Task: estimate the LAK result for VNbO4 [#65] (remark: other calculations of this phase find no net moment).
Answer: net magnetic moment 2.00 μB per formula unit

Q: What does revTPSS give for MnGe3S2Te2 [#166] (remark: another spin order may be lower)?
A: The net moment per formula unit is 5.00 μB.

Task: estimate the revPBE result for half-Heusler MnNiSb [#216].
Answer: total spin moment per formula unit 4.00 μB

Q: What does HSE06+D3 give for Cu2CdGeTe3Se [#8]?
A: The magnetic moment is 0.00 μB/formula unit.

Q: What does DFT (LDA) give for TaCo5 [Cmmm]?
A: The total spin moment per formula unit is 4.36 μB.

Task: estimate the r²SCAN+SOC result for MnVCo6Al4 [#139] (remark: doubtful; another spin order may be lower).
Answer: magnetic moment 6.42 μB per formula unit

Task: estimate the DFT-r2SCAN result for Ti4CrMnAl2 [#115].
Answer: net moment 0.79 μB/formula unit

Q: What does DFT-r2SCAN give for CaCuPb3 [#221]?
A: The magnetic moment per formula unit is 0.00 μB.